Computed values

1. ZrSiO$_{4}$ (space group I4$_{1}$/amd, No. 141), $\mathrm{Vac_{O}}$-$\mathrm{Vac_{O}}$ pair: hybrid DFT (HSE06) binding energy (positive if they attract) (Fermi level at the valence band's top) 0.98 eV, binding energy (positive if they attract) (Fermi level at mid-gap) 0.98 eV, binding energy (positive if they attract) (Fermi level at the host's own trapped electron's level) -0.21 eV, binding energy (positive if they attract) (between neutral defects) 0.35 eV
2. ZrCuIn (space group Cmcm, No. 63): DFT (r2SCAN) unscreened plasma energy of free electrons 3.36 eV, least unscreened plasma energy over polarisations 2.95 eV, lowest plasmon 13.70 eV, sunlight absorbed by an opaque piece 48 %, daylight through a 10 nm film 24 %, width of hyperbolic range 0.00 eV
3. TlCuZrS$_{3}$ (space group Cmcm, No. 63), temperature: 300: DFT (r2SCAN) lattice thermal conductivity along c at 300 K by the Boltzmann equation in r2SCAN 1.98 W/(m K)
4. PbH$_{3}$BrClF (space group Pnma, No. 62), pressurized to 4 GPa: WC mean electron mass 0.83 m_e